{"formula": "TiO(CO3)", "sg": "Imma", "xc": "r2SCAN+rVV10", "magnetic moment [μB per atom]": 0.0}
{"formula": "CoPt(001)/Ba2CaWO6(110) interface", "xc": "r2SCAN+rVV10", "remark": "this method failed a lab check: work of separation", "ideal work of separation [J/m^2]": 1.72}
{"formula": "RbFe2Se3", "sg": "Cmcm", "xc": "r2SCAN+rVV10", "root-mean-square displacement of rubidium atoms along a at 298 K [Å]": 0.162, "RMS atomic displacement (Rb, b axis, 298 K) [Å]": 0.182, "root-mean-square displacement of rubidium along the c axis at 298 K [Å]": 0.152, "root-mean-square displacement of iron atoms along a at 298 K [Å]": 0.116, "RMS atomic displacement (Fe, b axis, 298 K) [Å]": 0.135, "root-mean-square displacement of iron along the c axis at 298 K [Å]": 0.099}
{"formula": "SnSc2Te4", "sg": "R-3m", "xc": "rVV10", "me* [m_0]": 1.26}